{"compound": "strontium magnesium germanide Sr3Mg7Ge4", "space_group": "C2/m, No. 12", "method": "r2SCAN meta-GGA", "mean Bader basin volume (Sr) [Å³]": 20.6, "mean Bader basin volume (Mg) [Å³]": 12.5, "mean Bader basin volume (Ge) [Å³]": 47.3}
{"compound": "Cs1 O8 P2 Ru1", "space_group": "P-3, No. 147", "method": "r2SCAN meta-GGA", "mean Bader basin volume (Cs) [Å³]": 37.3, "mean Bader basin volume (Ru) [Å³]": 9.6, "mean Bader basin volume (P) [Å³]": 2.9, "mean Bader basin volume (O) [Å³]": 15.7}
{"compound": "intermetallic In7Sn5Bi", "space_group": "Cm, No. 8", "method": "r2SCAN meta-GGA", "mean Bader basin volume (In) [Å³]": 26.5, "mean Bader basin volume (Sn) [Å³]": 29.5, "mean Bader basin volume (Bi) [Å³]": 33.7}
{"compound": "intermetallic Tb4Co3Ga16", "space_group": "P4/mmm, No. 123", "method": "r2SCAN meta-GGA", "mean Bader basin volume (Tb) [Å³]": 16.5, "mean Bader basin volume (Co) [Å³]": 14.3, "mean Bader basin volume (Ga) [Å³]": 17.8}
{"compound": "Li3V2O4F2", "space_group": "P21/m", "method": "r2SCAN+U", "mean Bader basin volume (Li) [Å³]": 3.0, "mean Bader basin volume (V) [Å³]": 7.4, "mean Bader basin volume (O) [Å³]": 14.0, "mean Bader basin volume (F) [Å³]": 17.0}
{"compound": "Cu2 O24 P6 Sb1 Ti3", "space_group": "R3, No. 146", "method": "r2SCAN+U", "mean Bader basin volume (Cu) [Å³]": 14.6, "mean Bader basin volume (Ti) [Å³]": 7.1, "mean Bader basin volume (Sb) [Å³]": 8.6, "mean Bader basin volume (P) [Å³]": 2.8, "mean Bader basin volume (O) [Å³]": 15.5}
{"compound": "cesium thallium calcium chloride Cs2TlCaCl5", "space_group": "P4/mmm, No. 123", "method": "r2SCAN+rVV10", "mean Bader basin volume (Cs) [Å³]": 38.5, "mean Bader basin volume (Tl) [Å³]": 39.2, "mean Bader basin volume (Ca) [Å³]": 12.2, "mean Bader basin volume (Cl) [Å³]": 35.8}
{"compound": "C10H14N8O5", "space_group": "Pmmn, No. 59", "method": "r2SCAN+rVV10", "mean Bader basin volume (C) [Å³]": 5.3, "mean Bader basin volume (H) [Å³]": 4.4, "mean Bader basin volume (O) [Å³]": 16.8, "mean Bader basin volume (N) [Å³]": 12.0}
{"compound": "lead pyroarsenate", "space_group": "C2/m, No. 12", "method": "r2SCAN meta-GGA", "mean Bader basin volume (Pb) [Å³]": 23.3, "mean Bader basin volume (As) [Å³]": 8.0, "mean Bader basin volume (O) [Å³]": 17.0}
{"compound": "intermetallic BaPt3In4", "space_group": "R-3m, No. 166", "method": "r2SCAN meta-GGA", "mean Bader basin volume (Ba) [Å³]": 27.2, "mean Bader basin volume (Pt) [Å³]": 30.0, "mean Bader basin volume (In) [Å³]": 21.1}
{"compound": "strontium gold gallium silicide Sr2Au6GaSi", "space_group": "R-3m, No. 166", "method": "r2SCAN meta-GGA", "mean Bader basin volume (Sr) [Å³]": 20.6, "mean Bader basin volume (Au) [Å³]": 27.1, "mean Bader basin volume (Ga) [Å³]": 13.9, "mean Bader basin volume (Si) [Å³]": 10.3}
{"compound": "Li2 O7 P2 Sn1", "space_group": "P-1, No. 2", "method": "r2SCAN meta-GGA", "mean Bader basin volume (Li) [Å³]": 3.3, "mean Bader basin volume (Sn) [Å³]": 20.9, "mean Bader basin volume (P) [Å³]": 2.8, "mean Bader basin volume (O) [Å³]": 16.5}
{"compound": "bismuth cadmium rhodium oxide Bi2CdRhO6", "space_group": "R3, No. 146", "method": "r2SCAN meta-GGA", "mean Bader basin volume (Bi) [Å³]": 18.1, "mean Bader basin volume (Cd) [Å³]": 14.2, "mean Bader basin volume (Rh) [Å³]": 11.5, "mean Bader basin volume (O) [Å³]": 12.5}
{"compound": "ordered SrIr2In0.5Ga1.5", "space_group": "P-4m2, No. 115", "method": "r2SCAN meta-GGA", "mean Bader basin volume (Sr) [Å³]": 17.5, "mean Bader basin volume (Ir) [Å³]": 25.4, "mean Bader basin volume (In) [Å³]": 17.9, "mean Bader basin volume (Ga) [Å³]": 14.4}
{"compound": "intermetallic LaPd2Zn4", "space_group": "P42/mnm, No. 136", "method": "r2SCAN meta-GGA", "mean Bader basin volume (La) [Å³]": 21.5, "mean Bader basin volume (Pd) [Å³]": 21.0, "mean Bader basin volume (Zn) [Å³]": 14.6}
{"compound": "intermetallic CrCoRh2", "space_group": "I4/mmm, No. 139", "method": "r2SCAN meta-GGA", "mean Bader basin volume (Cr) [Å³]": 9.9, "mean Bader basin volume (Co) [Å³]": 10.9, "mean Bader basin volume (Rh) [Å³]": 15.9}